{"compound": "iron oxide FeO", "space_group": "P4₂/mmc, No. 131", "method": "r²SCAN+U", "total magnetic moment per formula unit [μB]": 0.00}